C15 HfCo2 / PBE / unit-cell volume (24 atoms): 326.0 Å³
MgO [Fm-3m] / HSEsol / cell volume V: 72.72 Å³ / number of formula units Z: 4
V2GeC [P63/mmc] / PBE / cell volume V (8 atoms): 95.44 Å³ / volume per atom: 11.93 Å³
L10 PtCd / LDA / cell volume (Z = 1): 32.25 Å³ / volume per atom: 16.12 Å³